DFT results

Q: What does r2SCAN give for Lu₂NbPO₈ [P4̄2m]?
A: The volume of the conventional unit cell (12 atoms) is 133.7 Å³.

Task: estimate the r2SCAN result for Zr₃Ru₂Cu [P4/mmm].
Answer: volume of the conventional unit cell 104.1 Å³ and number of atoms in the cell 6

Task: estimate the r2SCAN result for TlBa₂O₄ [I4/mmm].
Answer: volume of the conventional unit cell (14 atoms) 249.1 Å³

Task: estimate the PBEsol result for In₇GaAs₅Sb₃ [R3m].
Answer: volume of the conventional unit cell (hexagonal axes) 1431 Å³ and number of formula units Z 3

Q: What does r2SCAN give for SrGaSn₅ [P3m1]?
A: The volume of the conventional unit cell (Z = 10) is 2265 Å³.

Q: What does MACE-MPA-0 (machine-learned potential) give for Ca₂VO₃ [P3̄m1] (remark: not the ground state)?
A: The volume of the conventional unit cell is 76.37 Å³, the number of formula units Z is 1 and the volume per atom is 12.73 Å³.

Q: What does vdW-DF2 give for MgZnO₂ [P3m1]?
A: The volume of the conventional unit cell is 51.48 Å³ and the number of formula units Z is 1.

Q: What does optPBE-vdW give for iron carbodiimide (FeCN₂) [P6̄m2]?
A: The volume of the conventional unit cell is 83.04 Å³ and the number of atoms in the cell is 8.

Task: estimate the r2SCAN+U result for Ag₆Mn₅AuF₃₆ [P1̄].
Answer: volume of the conventional unit cell (48 atoms) 625.4 Å³

Task: estimate the PBEsol result for half-Heusler MgCuSb.
Answer: volume of the conventional unit cell 234.3 Å³ and number of atoms in the cell 12

Task: estimate the r2SCAN result for ThAg2Cd [Fm-3m].
Answer: volume of the conventional unit cell (Z = 4) 360.6 Å³ and volume per atom 22.54 Å³

Q: What does rVV10 give for oxygen (O) [P4₂/mnm] (remark: doubtful: two programs disagree under rVV10)?
A: The volume of the conventional unit cell (4 atoms) is 66.88 Å³.

Q: What does r2SCAN give for Pd3Au2B [Immm]?
A: The volume of the conventional unit cell is 177.4 Å³, the number of atoms in the cell is 12 and the volume per atom is 14.78 Å³.

Task: estimate the PW91 result for ZnGeN2 [Pmn21].
Answer: volume of the conventional unit cell (8 atoms) 95.76 Å³

Task: estimate the HSEsol result for InGeO₃ [P3̄1m].
Answer: volume of the conventional unit cell 143.3 Å³ and number of atoms in the cell 10

Task: estimate the PBEsol result for GaB₂P₃ [Imm2].
Answer: volume of the conventional unit cell (Z = 2) 167.6 Å³